{"compound": "Ga4Cu2Sc3", "space_group": "C2/m", "method": "DFT (r2SCAN)", "permittivity at 633 nm (ε1)": -2.4, "permittivity at 633 nm (ε2)": 16}
{"compound": "KVO2(SeO4)·3H2O", "space_group": "P21", "method": "DFT (r2SCAN)", "energy above hull [meV/atom]": 3, "cohesive energy [eV/atom]": 4.02, "density [g/cm³]": 2.68}
{"compound": "TiGe", "space_group": "P-6m2", "system": "using the SnGe cell parameters", "method": "DFT (PBEsol)", "lowest optical phonon at the zone centre (negative if imaginary) [cm⁻¹]": -45.87}
{"compound": "Rh3MnMg2", "space_group": "Cmmm", "method": "DFT (r2SCAN)", "remark": "metallic, and in good metals electrons carry most of the heat", "bulk over shear modulus": 1.86, "longitudinal sound speed [km/s]": 5.53, "transverse sound speed [km/s]": 3.09, "mean sound speed [km/s]": 3.44, "Debye temperature [K]": 421, "minimum lattice thermal conductivity [W/(m K)]": 1.1}
{"compound": "Ba8AsN2", "space_group": "C2/m", "method": "r²SCAN+rVV10", "volume [Å³ per atom]": 53}
{"compound": "β-Al0.5In0.25Ga1.25O3/β-Al0.5Ga1.5O3 interface, (−201) orientation, at the in-plane lattice constant of β-Al0.5In0.25Ga1.25O3", "method": "a dielectric-dependent hybrid+SOC", "remark": "this method failed a lab check: barrier for holes", "hole barrier from the first layer into the second [eV]": 0.147}
{"compound": "RbLaSeS", "space_group": "R3m", "method": "hybrid DFT (HSE06)", "calculated least direct gap [eV]": 3.50, "calculated band gap with spin-orbit coupling [eV]": 3.04, "calculated least direct gap with spin-orbit coupling [eV]": 3.40}
{"compound": "Sr2NiSi2", "space_group": "C2/m", "method": "DFT (r2SCAN)", "mean Bader charge (Sr) [e]": 1.29, "mean Bader charge (Ni) [e]": -0.84, "mean Bader charge (Si) [e]": -0.87}
{"compound": "CaNi2Ge", "space_group": "P63/mmc", "method": "DFT (r2SCAN)", "bulk modulus [GPa]": 82}
{"compound": "Mn2Y3Sb3O14", "space_group": "R-3m", "method": "r²SCAN+U", "remark": "has imaginary modes; without LO-TO splitting", "highest zone-center phonon [cm⁻¹]": 804}
{"compound": "germanium monoxide", "space_group": "Pmn21", "method": "HSE06+SOC", "undoped Seebeck coefficient with scattering by density of states (900 K) [μV/K]": 202}
{"compound": "HgTe", "space_group": "F-43m", "method": "r²SCAN+rVV10", "sunlight absorbed by an opaque piece [%]": 64, "daylight through a 10 nm film [%]": 36, "mean interband ε2 from 800 to 2500 nm": 4.8}
{"compound": "BiMgBaF", "space_group": "P4/nmm", "system": "electrons in the conduction band", "method": "HSE06+SOC", "highest power factor over relaxation time (with a coefficient of at least 100 microvolt per K, 300 K) [×10¹⁰ W/(m K² s)]": 2.9, "highest power factor over relaxation time (with a coefficient of at least 100 microvolt per K, 600 K) [×10¹⁰ W/(m K² s)]": 12, "highest power factor over relaxation time (with a coefficient of at least 100 microvolt per K, 900 K) [×10¹⁰ W/(m K² s)]": 41}
{"compound": "ordered Ba0.5Ca0.5AuGa", "space_group": "P-3m1", "method": "DFT (r2SCAN)", "shear modulus [GPa]": 18.9, "Young's modulus [GPa]": 50.9, "Poisson ratio": 0.35, "density [g/cm³]": 7.95, "hydrostatic bulk modulus [GPa]": 54.4, "universal anisotropy index": 0.37}
{"compound": "ScCuAl", "space_group": "Imma", "method": "DFT (r2SCAN)", "unscreened plasma energy of free electrons [eV]": 4.26, "least unscreened plasma energy over polarisations [eV]": 4.08, "lowest plasmon [eV]": 14.58, "plasmonic quality −ε1/ε2 at 633 nm": 0.54, "sunlight absorbed by an opaque piece [%]": 38, "daylight through a 10 nm film [%]": 38}
{"compound": "Na4OI2", "space_group": "I4/mmm", "method": "DFT (r2SCAN)", "remark": "without LO-TO splitting", "highest zone-center phonon [cm⁻¹]": 380}
{"compound": "Ga3Ni4Ba2Si", "space_group": "P-4m2", "method": "DFT (r2SCAN)", "resistivity times mean free path along worst axis [×10⁻¹⁶ Ω m²]": 36.7}
{"compound": "Ca4Zn2Ga", "space_group": "R-3m", "method": "DFT (r2SCAN)", "field gradient Vzz (Zn) [×10²¹ V/m²]": -0.81, "field gradient's asymmetry (Zn)": 0.00, "quadrupole coupling size (Zn) [MHz]": 2.39, "highest NQR line (Zn) [MHz]": 0.718, "field gradient Vzz (Ga) [×10²¹ V/m²]": 0.14, "field gradient's asymmetry (Ga)": 0.00}
{"compound": "ordered CaGe0.5Si0.5N2", "space_group": "I-4", "system": "Ca_Ge center", "method": "r²SCAN with HSE06 band edges", "transition level above valence band (+4/+3) [eV]": 0.37, "transition level below conduction band (+4/+3) [eV]": 4.64, "transition level above valence band (+3/+1) [eV]": 0.46, "transition level below conduction band (+3/+1) [eV]": 4.55, "transition level above valence band (+1/0) [eV]": 0.99, "transition level below conduction band (+1/0) [eV]": 4.02}
{"compound": "Ir3RhSr2", "space_group": "R-3m", "method": "DFT (r2SCAN)", "shear modulus [GPa]": 57.1, "Young's modulus [GPa]": 152, "Poisson ratio": 0.33, "density [g/cm³]": 12.4, "hydrostatic bulk modulus [GPa]": 148, "universal anisotropy index": 0.10}
{"compound": "Cs2RbRh3F12", "space_group": "R-3m", "method": "DFT (r2SCAN)", "formation energy [eV per atom]": -2.3}
{"compound": "Fe2Am2O3Se2", "space_group": "I4/mmm", "method": "DFT (r2SCAN)", "nearest neighbours (Fe–O) [Å]": 1.99, "nearest neighbours (Am–O) [Å]": 2.33, "nearest neighbours (Fe–Se) [Å]": 2.70}
{"compound": "SrMg2Zn2Ga2", "space_group": "R-3m", "method": "hybrid DFT (HSE06)", "density of states within about 0.2 eV of the Fermi level [states/eV per atom]": 0.215}
{"compound": "Ti4Nb3Sn", "space_group": "Im-3m", "method": "DFT (r2SCAN)", "magnetic moment [μB per atom]": 0.0}